Calculated properties

| Compound | Functional | Conduction band discontinuity ΔEc (positive if higher in In0.875Ga0.125P) [eV] | Valence band discontinuity ΔEv (positive if higher in In0.5Ga0.5As) [eV] | Calculated band gap Eg of In0.5Ga0.5As [eV] | Calculated band gap Eg of In0.875Ga0.125P [eV] |
|---|---|---|---|---|---|
| In0.5Ga0.5As/In0.875Ga0.125P on InP(001) | HSE06 with spin–orbit coupling | 0.304 | 0.390 | 0.652 | 1.35 |